DFT results

Compound; Symmetry; Theory; Result
Ca2Ag3In5; Cmc21; DFT-r2SCAN; "avg. Bader charge (Ca) 1.38 e; avg. Bader charge (Ag) -0.77 e; avg. Bader charge (In) -0.09 e"
Ba3SrS4; P4/mmm; r2SCAN+rVV10; "EFG tensor eigenvalue V_zz for Sr -2.45 ×10²¹ V/m²; η_Q(Sr) 0.00; Sr NQCC (absolute value) 18.1 MHz; highest zero-field quadrupole resonance frequency of the Sr nuclei 3.01 MHz"